Calculated properties

Task: estimate the r2SCAN meta-GGA result for monoclinic Ce₂Mo₂C₃ (C2/m, monoclinic).
Answer: cerium 5d density of states at the Fermi energy per eV per cerium atom 0.25, cerium 4f density of states at the Fermi energy per eV per cerium atom 1.21, molybdenum 4d density of states at the Fermi energy per eV per molybdenum atom 0.55 and carbon 2p density of states at the Fermi energy per eV per carbon atom 0.12

Q: What does r2SCAN meta-GGA give for Ru2Rh3Pt4 (C2/m)?
A: The ruthenium 4d density of states at the Fermi energy per eV per ruthenium atom is 1.54, the rhodium 4d density of states at the Fermi energy per eV per rhodium atom is 1.29 and the platinum 5d density of states at the Fermi energy per eV per platinum atom is 0.81.

Task: estimate the r2SCAN meta-GGA result for tetragonal TiTaMn₂ (P4/mmm, tetragonal).
Answer: titanium 3d density of states at the Fermi energy per eV per titanium atom 0.30, tantalum 5d density of states at the Fermi energy per eV per tantalum atom 0.17 and manganese 3d density of states at the Fermi energy per eV per manganese atom 0.65

Q: What does r2SCAN meta-GGA give for hexagonal YNi₅ (P6/mmm, hexagonal)?
A: The yttrium 4d density of states at the Fermi energy per eV per yttrium atom is 0.24 and the nickel 3d density of states at the Fermi energy per eV per nickel atom is 0.69.

Q: What does r2SCAN meta-GGA give for tetragonal Sr₂RhZn₅ (I4mm, tetragonal)?
A: The strontium 4d density of states at the Fermi energy per eV per strontium atom is 0.83, the rhodium 4d density of states at the Fermi energy per eV per rhodium atom is 0.51 and the zinc 3d density of states at the Fermi energy per eV per zinc atom is 0.009.

Task: estimate the r²SCAN+U result for triclinic Cu₂V₆O₁₅ (P1̄, triclinic).
Answer: copper 3d density of states at the Fermi energy per eV per copper atom 0.042, vanadium 3d density of states at the Fermi energy per eV per vanadium atom 0.39 and oxygen 2p density of states at the Fermi energy per eV per oxygen atom 0.042

Task: estimate the r2SCAN meta-GGA result for orthorhombic Mg₃Ni₂Ga₉ (Immm, orthorhombic).
Answer: nickel 3d density of states at the Fermi energy per eV per nickel atom 0.36, gallium 4s density of states at the Fermi energy per eV per gallium atom 0.034 and gallium 4p density of states at the Fermi energy per eV per gallium atom 0.21

Q: What does r2SCAN meta-GGA give for tetragonal ZrNi₄P₂ (P4₂/mnm, tetragonal)?
A: The zirconium 4d density of states at the Fermi energy per eV per zirconium atom is 1.09, the nickel 3d density of states at the Fermi energy per eV per nickel atom is 0.93 and the phosphorus 3p density of states at the Fermi energy per eV per phosphorus atom is 0.31.

Q: What does r2SCAN meta-GGA give for monoclinic HfCrZn₁₁ (C2/m, monoclinic)?
A: The hafnium 5d density of states at the Fermi energy per eV per hafnium atom is 0.87, the chromium 3d density of states at the Fermi energy per eV per chromium atom is 0.50 and the zinc 3d density of states at the Fermi energy per eV per zinc atom is 0.007.

Task: estimate the r2SCAN meta-GGA result for NiRh3 (Pmmm).
Answer: nickel 3d density of states at the Fermi energy per eV per nickel atom 1.30 and rhodium 4d density of states at the Fermi energy per eV per rhodium atom 1.36

Q: What does r2SCAN meta-GGA give for rhombohedral Y₈ZnSe₄S₃ (R3̄m, rhombohedral)?
A: The yttrium 4d density of states at the Fermi energy per eV per yttrium atom is 0.76, the zinc 3d density of states at the Fermi energy per eV per zinc atom is 0.016, the selenium 4p density of states at the Fermi energy per eV per selenium atom is 0.12 and the sulfur 3p density of states at the Fermi energy per eV per sulfur atom is 0.061.

Q: What does r2SCAN meta-GGA give for orthorhombic Nb₄VW₃ (Pmmn, orthorhombic)?
A: The niobium 4d density of states at the Fermi energy per eV per niobium atom is 0.75, the vanadium 3d density of states at the Fermi energy per eV per vanadium atom is 1.32 and the tungsten 5d density of states at the Fermi energy per eV per tungsten atom is 0.55.

Task: estimate the r2SCAN meta-GGA result for LaNiIr (P-6m2).
Answer: lanthanum 5d density of states at the Fermi energy per eV per lanthanum atom 0.082, lanthanum 4f density of states at the Fermi energy per eV per lanthanum atom 0.025, nickel 3d density of states at the Fermi energy per eV per nickel atom 0.36 and iridium 5d density of states at the Fermi energy per eV per iridium atom 0.39

Q: What does r2SCAN meta-GGA give for Ta6RhIr5 (Immm)?
A: The tantalum 5d density of states at the Fermi energy per eV per tantalum atom is 0.86, the rhodium 4d density of states at the Fermi energy per eV per rhodium atom is 0.37 and the iridium 5d density of states at the Fermi energy per eV per iridium atom is 0.36.

Task: estimate the r2SCAN meta-GGA result for tetragonal Ta₂MnCo₉ (P4/mmm, tetragonal).
Answer: tantalum 5d density of states at the Fermi energy per eV per tantalum atom 0.22, manganese 3d density of states at the Fermi energy per eV per manganese atom 0.63 and cobalt 3d density of states at the Fermi energy per eV per cobalt atom 0.74

Q: What does r2SCAN meta-GGA give for CrRh (C2/m)?
A: The chromium 3d density of states at the Fermi energy per eV per chromium atom is 0.67 and the rhodium 4d density of states at the Fermi energy per eV per rhodium atom is 0.62.

Q: What does r2SCAN meta-GGA give for tetragonal CaNi₂Zn₂ (I4/mmm, tetragonal)?
A: The calcium 3d density of states at the Fermi energy per eV per calcium atom is 0.27, the nickel 3d density of states at the Fermi energy per eV per nickel atom is 0.32 and the zinc 3d density of states at the Fermi energy per eV per zinc atom is 0.009.

Task: estimate the r2SCAN meta-GGA result for orthorhombic Cr₅CoIr₆ (Immm, orthorhombic).
Answer: chromium 3d density of states at the Fermi energy per eV per chromium atom 0.74, cobalt 3d density of states at the Fermi energy per eV per cobalt atom 0.72 and iridium 5d density of states at the Fermi energy per eV per iridium atom 0.62

Q: What does r²SCAN+rVV10 give for monoclinic Ni₂CoSe₆ (C2/m, monoclinic)?
A: The nickel 3d density of states at the Fermi energy per eV per nickel atom is 0.15, the cobalt 3d density of states at the Fermi energy per eV per cobalt atom is 0.37 and the selenium 4p density of states at the Fermi energy per eV per selenium atom is 0.32.

Task: estimate the r²SCAN+rVV10 result for monoclinic Ba₆Pt₂NBr₃ (C2/m, monoclinic).
Answer: barium 5d density of states at the Fermi energy per eV per barium atom 0.60, platinum 5d density of states at the Fermi energy per eV per platinum atom 0.040, nitrogen 2p density of states at the Fermi energy per eV per nitrogen atom 0.21 and bromine 4p density of states at the Fermi energy per eV per bromine atom 0.046

Task: estimate the r2SCAN meta-GGA result for CaMgIn6 (P-6m2).
Answer: calcium 3d density of states at the Fermi energy per eV per calcium atom 0.43, indium 5s density of states at the Fermi energy per eV per indium atom 0.11 and indium 5p density of states at the Fermi energy per eV per indium atom 0.37

Task: estimate the r2SCAN meta-GGA result for rhombohedral Ti₂AlN (R3m, rhombohedral).
Answer: titanium 3d density of states at the Fermi energy per eV per titanium atom 0.72, aluminum 3p density of states at the Fermi energy per eV per aluminum atom 0.14 and nitrogen 2p density of states at the Fermi energy per eV per nitrogen atom 0.037

Q: What does r2SCAN meta-GGA give for DyPd2Ge2 (I4/mmm)?
A: The dysprosium 5d density of states at the Fermi energy per eV per dysprosium atom is 0.66, the palladium 4d density of states at the Fermi energy per eV per palladium atom is 0.34, the germanium 4s density of states at the Fermi energy per eV per germanium atom is 0.046 and the germanium 4p density of states at the Fermi energy per eV per germanium atom is 0.34.

Q: What does r2SCAN meta-GGA give for hexagonal PrAgPb (P6₃mc, hexagonal)?
A: The praseodymium 5d density of states at the Fermi energy per eV per praseodymium atom is 0.28, the silver 4d density of states at the Fermi energy per eV per silver atom is 0.020, the lead 6s density of states at the Fermi energy per eV per lead atom is 0.002 and the lead 6p density of states at the Fermi energy per eV per lead atom is 0.074.

Task: estimate the r²SCAN+U result for tetragonal SrLaTi₂O₆ (I4̄2m, tetragonal).
Answer: strontium 4d density of states at the Fermi energy per eV per strontium atom 0.016, lanthanum 5d density of states at the Fermi energy per eV per lanthanum atom 0.049, lanthanum 4f density of states at the Fermi energy per eV per lanthanum atom 0.072, titanium 3d density of states at the Fermi energy per eV per titanium atom 0.80 and oxygen 2p density of states at the Fermi energy per eV per oxygen atom 0.032

Q: What does r2SCAN meta-GGA give for monoclinic CrRh₂Pt₈ (C2/m, monoclinic)?
A: The chromium 3d density of states at the Fermi energy per eV per chromium atom is 1.23, the rhodium 4d density of states at the Fermi energy per eV per rhodium atom is 1.55 and the platinum 5d density of states at the Fermi energy per eV per platinum atom is 1.00.

Q: What does r2SCAN meta-GGA give for hexagonal FePt₃ (P6₃/mmc, hexagonal)?
A: The iron 3d density of states at the Fermi energy per eV per iron atom is 0.47 and the platinum 5d density of states at the Fermi energy per eV per platinum atom is 0.50.

Q: What does r2SCAN meta-GGA give for orthorhombic Mg₂Ni₂In (Immm, orthorhombic)?
A: The nickel 3d density of states at the Fermi energy per eV per nickel atom is 0.48, the indium 5s density of states at the Fermi energy per eV per indium atom is 0.068 and the indium 5p density of states at the Fermi energy per eV per indium atom is 0.55.

Task: estimate the r2SCAN meta-GGA result for Sr3BiO6 (R-3).
Answer: strontium 4d density of states at the Fermi energy per eV per strontium atom 0.063, bismuth 6s density of states at the Fermi energy per eV per bismuth atom 0.001, bismuth 6p density of states at the Fermi energy per eV per bismuth atom 0.003 and oxygen 2p density of states at the Fermi energy per eV per oxygen atom 1.11

Q: What does r2SCAN meta-GGA give for tetragonal ScNi₂Au (P4/mmm, tetragonal)?
A: The scandium 3d density of states at the Fermi energy per eV per scandium atom is 0.064, the nickel 3d density of states at the Fermi energy per eV per nickel atom is 0.18 and the gold 5d density of states at the Fermi energy per eV per gold atom is 0.018.

Task: estimate the r2SCAN meta-GGA result for orthorhombic Au₃Ga₂Bi (Pmmn, orthorhombic).
Answer: gold 5d density of states at the Fermi energy per eV per gold atom 0.083, gallium 4s density of states at the Fermi energy per eV per gallium atom 0.073, gallium 4p density of states at the Fermi energy per eV per gallium atom 0.27, bismuth 6s density of states at the Fermi energy per eV per bismuth atom 0.020 and bismuth 6p density of states at the Fermi energy per eV per bismuth atom 0.60

Task: estimate the r2SCAN meta-GGA result for cubic Ta₆NiAu (Pm3̄, cubic).
Answer: tantalum 5d density of states at the Fermi energy per eV per tantalum atom 1.48, nickel 3d density of states at the Fermi energy per eV per nickel atom 0.99 and gold 5d density of states at the Fermi energy per eV per gold atom 0.30